Calculated properties

| Formula | Space group | Functional | Result |
|---|---|---|---|
| InHf4C2Te | P-6m2, No. 187 | r2SCAN | ε2 at 0.5 eV excluding the intraband (Drude) term 43; ε2 at 0.75 eV excluding the intraband (Drude) term 44; ε2 at 1 eV excluding the intraband (Drude) term 34; ε2 at 1.25 eV excluding the intraband (Drude) term 29; ε2 at 1.5 eV excluding the intraband (Drude) term 19; ε2 at 2 eV excluding the intraband (Drude) term 14 |
| titanium niobium carbide TiNbC2 | R-3m, No. 166 | r2SCAN | ε2 at 3 eV excluding the intraband (Drude) term 17; ε2 at 5 eV excluding the intraband (Drude) term 11 |
| ordered Ba0.5Ca0.5Pd5 | Pmmm, No. 47 | r2SCAN | ε2 at 3 eV excluding the intraband (Drude) term 9.4; ε2 at 5 eV excluding the intraband (Drude) term 5.3 |
| ZrIr2Pd | P4/mmm | r2SCAN | ε2 at 3 eV excluding the intraband (Drude) term 29; ε2 at 5 eV excluding the intraband (Drude) term 12 |
| intermetallic TaMoIr6 | P-6m2, No. 187 | r2SCAN | ε2 at 3 eV excluding the intraband (Drude) term 37; ε2 at 5 eV excluding the intraband (Drude) term 15 |
| Pr2Rh3Ge | R-3m | r2SCAN | ε2 at 3 eV excluding the intraband (Drude) term 16; ε2 at 5 eV excluding the intraband (Drude) term 8.9 |
| ordered Ta2.2Nb0.8B4 | Immm, No. 71 | r2SCAN | ε2 at 3 eV excluding the intraband (Drude) term 15; ε2 at 5 eV excluding the intraband (Drude) term 11 |
| Zr4CS | C2/m, No. 12 | r2SCAN | ε2 at 3 eV excluding the intraband (Drude) term 12; ε2 at 5 eV excluding the intraband (Drude) term 9.4 |
| PdSrGeSi2 | I4mm, No. 107 | r2SCAN | ε2 at 3 eV excluding the intraband (Drude) term 18; ε2 at 5 eV excluding the intraband (Drude) term 6.9 |
| palladium zinc selenide Pd5ZnSe | P4/mmm, No. 123 | r2SCAN | ε2 at 3 eV excluding the intraband (Drude) term 11; ε2 at 5 eV excluding the intraband (Drude) term 5.0 |
| intermetallic Sr3Au2Al4 | C2/m, No. 12 | r2SCAN | ε2 at 0.5 eV excluding the intraband (Drude) term 48; ε2 at 0.75 eV excluding the intraband (Drude) term 41; ε2 at 1 eV excluding the intraband (Drude) term 27; ε2 at 1.25 eV excluding the intraband (Drude) term 27; ε2 at 1.5 eV excluding the intraband (Drude) term 21; ε2 at 2 eV excluding the intraband (Drude) term 6.9 |
| intermetallic Cu7Ag | C2/m, No. 12 | r2SCAN | ε2 at 3 eV excluding the intraband (Drude) term 6.5; ε2 at 5 eV excluding the intraband (Drude) term 6.4 |
| intermetallic La2Rh2Ag | Immm, No. 71 | r2SCAN | ε2 at 3 eV excluding the intraband (Drude) term 19; ε2 at 5 eV excluding the intraband (Drude) term 7.3 |
| AlHf2N MAX phase | P6_3/mmc, No. 194 | r2SCAN | ε2 at 0.5 eV excluding the intraband (Drude) term 28; ε2 at 0.75 eV excluding the intraband (Drude) term 20; ε2 at 1 eV excluding the intraband (Drude) term 18; ε2 at 1.25 eV excluding the intraband (Drude) term 21; ε2 at 1.5 eV excluding the intraband (Drude) term 25; ε2 at 2 eV excluding the intraband (Drude) term 16 |
| Ga3Ir2NiZr2Hf | Amm2, No. 38 | r2SCAN | ε2 at 3 eV excluding the intraband (Drude) term 19; ε2 at 5 eV excluding the intraband (Drude) term 14 |
| intermetallic SrIrIn4 | Pmma, No. 51 | r2SCAN | ε2 at 3 eV excluding the intraband (Drude) term 13; ε2 at 5 eV excluding the intraband (Drude) term 7.0 |
| TiNb3In | C2/m | r2SCAN | ε2 at 0.5 eV excluding the intraband (Drude) term 90; ε2 at 0.75 eV excluding the intraband (Drude) term 65; ε2 at 1 eV excluding the intraband (Drude) term 47; ε2 at 1.25 eV excluding the intraband (Drude) term 39; ε2 at 1.5 eV excluding the intraband (Drude) term 35; ε2 at 2 eV excluding the intraband (Drude) term 27 |
| CaMnIn5 | P4/mmm | r2SCAN | ε2 at 3 eV excluding the intraband (Drude) term 10; ε2 at 5 eV excluding the intraband (Drude) term 4.9 |
| Nb14WSb | Cmmm | r2SCAN | ε2 at 0.5 eV excluding the intraband (Drude) term 137; ε2 at 0.75 eV excluding the intraband (Drude) term 74; ε2 at 1 eV excluding the intraband (Drude) term 50; ε2 at 1.25 eV excluding the intraband (Drude) term 38; ε2 at 1.5 eV excluding the intraband (Drude) term 29; ε2 at 2 eV excluding the intraband (Drude) term 23 |
| yttrium nickel platinum germanide Y2NiPt3Ge4 | P-4m2, No. 115 | r2SCAN | ε2 at 3 eV excluding the intraband (Drude) term 9.8; ε2 at 5 eV excluding the intraband (Drude) term 7.7 |
| intermetallic Zr3Mo | Imm2, No. 44 | r2SCAN | ε2 at 0.5 eV excluding the intraband (Drude) term 105; ε2 at 0.75 eV excluding the intraband (Drude) term 61; ε2 at 1 eV excluding the intraband (Drude) term 45; ε2 at 1.25 eV excluding the intraband (Drude) term 34; ε2 at 1.5 eV excluding the intraband (Drude) term 26; ε2 at 2 eV excluding the intraband (Drude) term 20 |
| Sc3Ir2Ga | P4/mmm | r2SCAN | ε2 at 3 eV excluding the intraband (Drude) term 10; ε2 at 5 eV excluding the intraband (Drude) term 15 |
| Ti5CuSb3 | P63/mcm | r2SCAN | ε2 at 3 eV excluding the intraband (Drude) term 10; ε2 at 5 eV excluding the intraband (Drude) term 13 |
| La2Cu3Zn5 | Ibam | r2SCAN | ε2 at 3 eV excluding the intraband (Drude) term 9.0; ε2 at 5 eV excluding the intraband (Drude) term 6.1 |